DFT results

| Formula | Space group | Theory | Remark | Energy of mixing from TaGa and VGa in the Cmcm structure [meV/atom] |
|---|---|---|---|---|
| Ta-V-Ga compound TaV3Ga4 | Cm, no. 8 | r2SCAN+rVV10+SOC | doubtful: it includes the strain energy of another functional's geometry | 47.17 |